DFT results

Compound, Space group, Theory, Unit cell volume [Å³], Number of formula units Z
ZrSeS, Imma, r2SCAN+rVV10, 593.0, 8
trigonal CaLaGa2Si2, P-3m1, GGA-PBEsol, 128.1, 1